DFT results

According to r²SCAN, tetragonal Ge1 La2 Pd3 Sn4 (P-4m2) has a plasma energy of 3.84 eV, a square root of the mean-square Fermi velocity of 5.50 ×10⁵ m/s, a bulk resistivity × electron mean free path of 19.7 ×10⁻¹⁶ Ω m², a lowest plasma frequency ωp of 3.00 eV, a largest principal plasma frequency of 4.20 eV and an electrical resistivity times electron mean free path (ρ·λ) for transport along the best axis of 17.2 ×10⁻¹⁶ Ω m².
According to r²SCAN, Ni3Rh3Ga2 (Pmmm) has a plasma energy of 2.06 eV, a square root of the mean-square Fermi velocity of 1.69 ×10⁵ m/s, a bulk resistivity × electron mean free path of 23.8 ×10⁻¹⁶ Ω m², a lowest plasma frequency ωp of 1.51 eV, a largest principal plasma frequency of 2.38 eV and an electrical resistivity times electron mean free path (ρ·λ) for transport along the best axis of 19.0 ×10⁻¹⁶ Ω m².